DFT results

NbRu₂ [P6̄m2, no. 187]
functional: DFT-PBEsol
cell volume (6 atoms): 88.01 Å³

RuRhAl₂ [P4/mmm, no. 123]
functional: DFT (r2SCAN)
unit cell volume: 52.76 Å³
number of formula units Z: 1

Ge2SbBiS5 [P3m1]
functional: r2SCAN+rVV10
cell volume (9 atoms): 204.3 Å³
volume per atom: 22.70 Å³

YSc4N5 [I4/m]
functional: PET-OMAD-S (machine-learned potential)
unit cell volume: 236.1 Å³
number of atoms in the cell: 20

HfMoCN [P3m1]
functional: DFT-PBEsol
unit-cell volume: 43.75 Å³
number of atoms in the cell: 4

Nb₄Si₂CN [P3̄m1, no. 164]
functional: DFT (r2SCAN)
volume of the unit cell (8 atoms): 110.5 Å³
volume per atom: 13.82 Å³

zircon-type ScPO4 [I41/amd]
functional: DFT (r2SCAN)
unit cell volume: 251.6 Å³
number of formula units Z: 4

Al5P3As2 [Imm2]
functional: GFN1-xTB (tight binding)
unit cell volume (20 atoms): 429.4 Å³
volume per atom: 21.47 Å³

Hg₂SnSe₄ [I4̄, no. 82]
functional: DFT (LDA)
volume of the unit cell: 374.2 Å³
number of formula units Z: 2
volume per atom: 26.73 Å³

Mn₆AlGe [P4/mmm, no. 123]
functional: PET-OMat-S (machine-learned potential)
remark: not the ground state; doubtful: it relaxed to a cell whose proportions differ from the given one's by over 8%
unit cell volume: 97.40 Å³
number of atoms in the cell: 8

CdHgSTe [Pmm2, no. 25]
functional: DFT-PBEsol
volume of the unit cell: 117.8 Å³
number of formula units Z: 1

Co₃Ag₂Al [C2/m, no. 12]
functional: SevenNet-0 (machine-learned potential)
cell volume: 161.2 Å³
number of atoms in the cell: 12

SrMgAg₂Zn₂ [P3̄m1, no. 164]
functional: DFT (r2SCAN)
conventional cell volume: 130.1 Å³
number of formula units Z: 1

MgFe₅O₉ [P1̄, no. 2]
functional: hybrid DFT (HSE06)
unit cell volume: 300.9 Å³
number of atoms in the cell: 30

PbHgF₃ [R3c, no. 161]
functional: DFT-PBE
unit cell volume (hexagonal axes): 557.7 Å³
number of formula units Z: 6

MnPdCuGe [I41/amd]
functional: DFT-PBE
unit cell volume (32 atoms): 460.8 Å³
volume per atom: 14.40 Å³